Simulation summary

Within TASK, SrZn2O3 in Immm is found to have a calculated direct–fundamental bandgap difference (TASK) of 0.71 eV. Within TASK, Cd2MgSe2S in Cmc21 is found to have a calculated direct–fundamental bandgap difference (TASK) of 0.00 eV.